[DFT (r2SCAN)] Sn5Au4Mg [No. 160]: formation energy from the elements = -0.17 eV per atom
[DFT (PBEsol)] Al3NiCoRu [No. 99]: formation energy from the elements = -0.65 eV per atom
[DFT (r2SCAN)] Al4ZnCuSb5 [No. 82]: formation energy from the elements = -0.12 eV per atom
[DFT (PBE)] hexagonal VSi2: formation energy from the elements = -0.49 eV per atom [lab value: formation enthalpy -125.6 kJ/mol, or -0.4339 eV/atom (hexagonal)]
[DFT (r2SCAN)] Ga2Hg3Mg5 [No. 123]: formation energy from the elements = -0.18 eV per atom
[DFT (r2SCAN)] RbCl3 [No. 223]: formation energy from the elements = -0.88 eV per atom
[r2SCAN+rVV10] L12 PbPt3 [No. 221]: formation energy from the elements = -0.13 eV per atom
[DFT (PBEsol)] CoSc4C2O [No. 194]: formation energy from the elements = -1.07 eV per atom